DFT results

According to rev-vdW-DF2, TaNb2S3Se3 (Cm) has a mean distance from the Nb site to its 6 nearest neighbours of 2.555 Å.

At the r²SCAN level, monoclinic Ca$_{2}$HfNbN$_{4}$ (P2/m) shows a mean distance from the Nb site to its 6 nearest neighbours of 2.191 Å.